Calculated properties

zinc-blende GaAs in F-43m, B on Ga's site next to O on As's site by HSE06 => metastable (+/0) donor level above the valence band 0.98 eV, metastable (+/0) donor level below the conduction band 0.37 eV, metastable (0/−) acceptor level above the valence band 0.40 eV, metastable (0/−) acceptor level below the conduction band 0.95 eV, metastable (−/2−) double acceptor level above the valence band 1.30 eV, metastable (−/2−) double acceptor level below the conduction band 0.05 eV
orthorhombic NaP in P2$_1$2$_1$2$_1$, orthorhombic, Ge$_\text{P}$, site 4a at 0.15 0.18 0.12 by r2SCAN with HSE06 band edges => zero-phonon line (ZPL) for electron capture at q = 0 0.90 eV, reorganization energy for electron capture by the q = 0 defect 0.23 eV, mean phonon energy ħω for electron capture at q = 0 23 meV, lower bound on the HR factor for electron capture at charge 0 9.8, classical electron capture barrier for charge state 0 0.51 eV, luminescence peak if a centre of charge 0 captures an electron radiatively 0.68 eV